First-principles data

Task: estimate the r2SCAN result for L12 FePd₃.
Answer: cell volume (4 atoms) 57.65 Å³

Task: estimate the PBEsol result for TaWTiC3 (space group R3).
Answer: cell volume (hexagonal axes) 192.2 Å³, number of formula units Z 3 and volume per atom 10.68 Å³

Q: What does PBE give for Au3In3N2Bi2 (space group P4mm)?
A: The cell volume is 221.6 Å³ and the number of formula units Z is 1.

Task: estimate the rVV10 result for ZrW2S2Se4 (space group C2).
Answer: cell volume (18 atoms) 393.1 Å³

Task: estimate the PBE result for Bi₃Mn₂Rh₂Sb (space group No. 6).
Answer: cell volume (Z = 1) 177.3 Å³ and volume per atom 22.16 Å³

Q: What does PBE give for RuPd (space group P4/mmm)?
A: The cell volume is 28.94 Å³ and the number of formula units Z is 1.

Task: estimate the r2SCAN+rVV10 result for Ag₃KLi₂S₃ (space group No. 193).
Answer: cell volume (18 atoms) 377.1 Å³

Task: estimate the GFN1-xTB (tight binding) result for GaAl2As3 (space group Cm).
Answer: cell volume 269.2 Å³, number of formula units Z 2 and volume per atom 22.44 Å³

Task: estimate the r2SCAN result for Cd₅S₃Se₂TeZn (space group No. 8).
Answer: cell volume (Z = 2) 645.5 Å³ and volume per atom 26.90 Å³

Q: What does r2SCAN give for silver niobium oxide (AgNbO₃) (space group No. 12)?
A: The cell volume is 570.0 Å³, the number of formula units Z is 8 and the volume per atom is 14.25 Å³.

Q: What does HSE06 give for GeMn₃ (space group No. 223) (remark: doubtful)?
A: The cell volume (8 atoms) is 131.6 Å³.

Q: What does PBEsol give for Cu2Te2Se (space group C2/m)?
A: The cell volume is 212.9 Å³ and the number of atoms in the cell is 10.

Task: estimate the r2SCAN result for NaCuHgSnSe4 (space group I-4).
Answer: cell volume 438.5 Å³ and number of formula units Z 2

Q: What does r2SCAN+U give for CuO₆TaW (space group No. 113)?
A: The cell volume is 211.0 Å³ and the number of atoms in the cell is 18.

Task: estimate the PET-OMat-S (machine-learned potential) result for Fe₉Pd₂Pt (space group No. 65).
Answer: cell volume (Z = 2) 310.9 Å³ and volume per atom 12.96 Å³

Q: What does PBEsol give for GeN₂Sr₆ (space group No. 12)?
A: The cell volume (Z = 2) is 550.7 Å³.

Q: What does r2SCAN+rVV10 give for Y2Mg3P4 (space group P21/c)?
A: The cell volume (Z = 8) is 1510 Å³.

Task: estimate the MACE-MPA-0 (machine-learned potential) result for HfKLaO₆Ti (space group No. 216).
Answer: cell volume 520.3 Å³ and number of formula units Z 4

Task: estimate the r2SCAN+rVV10 result for K₂Se₂₂Zn₂₁ (space group No. 1).
Answer: cell volume 1028 Å³ and number of atoms in the cell 45

Task: estimate the r2SCAN result for alpha-tin.
Answer: cell volume 282.9 Å³ and number of atoms in the cell 8

Task: estimate the r2SCAN result for SiZn₄ (space group No. 121).
Answer: cell volume 168.7 Å³ and number of atoms in the cell 10

Task: estimate the optB88-vdW result for ordered ZrRhAs₀.₅P₀.₅ (space group No. 115).
Answer: cell volume 111.4 Å³ and number of atoms in the cell 6

Task: estimate the CHGNet 0.3.0+D3(BJ) (machine-learned potential) result for zirconium tetraiodide (ZrI₄) (space group No. 215).
Answer: cell volume (5 atoms) 225.2 Å³

Task: estimate the PBE+U result for F₁₂Fe₃Rb₂Sn (space group No. 166).
Answer: cell volume (hexagonal axes) 955.8 Å³ and number of formula units Z 3